DFT results

crystal  space group  theory  result
Ba2Cs2AsSb  P4mm  r2SCAN  conventional cell volume 297.1 Å³; number of atoms in the cell 6
O'3-sodium nickelate  C2/m  SevenNet-l3i5 (machine-learned potential)  conventional cell volume 81.97 Å³; number of atoms in the cell 8
Zn4HgTe5  R3m  r²SCAN+rVV10  volume of the conventional unit cell (hexagonal axes) 882.9 Å³; number of atoms in the cell 30
SnSi7  P3m1  GFN1-xTB (tight binding)  volume of the conventional unit cell 184.4 Å³; number of formula units Z 1; volume per atom 23.05 Å³
HfCoCu2Se4  I-42m  SevenNet-l3i5 (machine-learned potential)  unit cell volume (16 atoms) 367.0 Å³; volume per atom 22.94 Å³
Mg5STe4  I-4m2  r2SCAN  volume of the unit cell 624.0 Å³; number of formula units Z 2; volume per atom 31.20 Å³
GaTlCs2Br3F3  R3m  PBE  unit cell volume (hexagonal axes) 878.1 Å³; number of atoms in the cell 30; volume per atom 29.27 Å³
GdPt  Pnma  MACE-MPA-0 (a learned potential that was trained on PBE), at its own relaxed structure and not DFT's  volume of the unit cell (8 atoms) 183.5 Å³
Mg4CdSe5  P3m1  r²SCAN+rVV10  cell volume V 530.4 Å³; number of formula units Z 2
Pt3Ge  P6_3/mmc  r2SCAN  conventional cell volume (Z = 2) 122.0 Å³
TiGaSc2O6  P6_3/mmc  r²SCAN+U  cell volume V 276.2 Å³; number of formula units Z 2
NbFe2BaO6  R3  PBEsol  conventional cell volume (hexagonal axes, Z = 3) 361.7 Å³
BeMg3O4  Cm  HSE06  unit-cell volume (80 atoms) 702.4 Å³; volume per atom 8.780 Å³
Rb2Te2  Immm  r²SCAN+rVV10  unit cell volume (Z = 2) 364.5 Å³
SnZrF6  P2/c  r²SCAN+rVV10  unit cell volume (16 atoms) 214.9 Å³
ReHfS2Se2  P3m1  PBE+D3(BJ)  unit cell volume (Z = 1) 123.1 Å³